AgAl:Ni (1 Ni_Ag per 10 Ag sites) was studied in r2SCAN (remark: it fails the test of stability), where its (V_compound − V_elements)/V_elements equals -0.551 %, its formation enthalpy equals -0.0193 eV/atom and its energy relative to the lowest-energy decomposition products equals 0.081 eV/atom.

Within r2SCAN, kesterite-type ZnAg₂GeS₄ is found to have a 50 K vibrational entropy of 49.6 J/(mol K), a 100 K vibrational entropy of 112.0 J/(mol K), a 200 K vibrational entropy of 210.4 J/(mol K), a 298 K vibrational entropy of 280.0 J/(mol K), a 600 K vibrational entropy of 412.0 J/(mol K) and a 1000 K vibrational entropy of 512.8 J/(mol K). Experiment gives ZnAg2GeS4 (phase not stated) a standard entropy of 336.3 J/(mol K) (298 K).

Within PBEsol+DMFT, Pd2Ge2TeSe [P21] is found to have a Sommerfeld coefficient γ of 3.306 mJ/(mol K²).

In₂NiO₅ [C2/m] was studied in PET-MAD, harmonic, on a structure that the potential relaxed and DFT didn't, where its MLIP ratio of the top to the bottom of the first phonon gap (1 if gapless) equals 1, its EZP (ML potential) equals 70.3 meV/atom and its S_vib (298 K, MLIP) equals 140.8 J/(mol K).

Within PBEsol+DMFT at 600 K with a fixed double counting, Ti2VC3 [Immm] is found to have a magnetic-ion PDOS normalized to the total DOS at the poorer DMFT gap edge (0 when the gap is absent or determined by a wide band) of 0.00 % and an electronic heat capacity coefficient by DMFT of 5.58 mJ/(mol K²).

ZnNa₂SiO₄ [Pna2₁] was studied in r2SCAN, where its 50 K vibrational entropy equals 12.0 J/(mol K), its 100 K vibrational entropy equals 44.0 J/(mol K), its 200 K vibrational entropy equals 109.6 J/(mol K), its 298 K vibrational entropy equals 163.2 J/(mol K), its 600 K vibrational entropy equals 279.2 J/(mol K) and its 1000 K vibrational entropy equals 375.2 J/(mol K).

Within PET-OMAD-S (machine-learned potential), AlInBP₃ [Cm] is found to have a wavenumber of the lowest-lying optical phonon at the Brillouin zone centre (negative if imaginary) of 93.02 1/cm, a direction-averaged CLTE at room temperature of 4.031 ppm/°C, a Grüneisen parameter at room temperature of 0.607, a constant-pressure heat capacity at room temperature of 120.66 J/(mol K) and a 298.15 K entropy of 133.74 J/(mol K).

Within r2SCAN, V₁₂P₇ [P6̄] is found to have a ΔE_hull of 0.0 meV/atom, an energy of cohesion of 5.11 eV atom⁻¹, a total DOS at the Fermi energy of 0.49 per eV per atom, a band value of the electronic specific heat coefficient of 21.8 mJ/(mol K²) and a density ρ of 5.75 g/cm³. As measured, V12P7 (anti-Th7S12 type, P63/m) has a density of 5.6 g/cm³ (X-ray diffraction).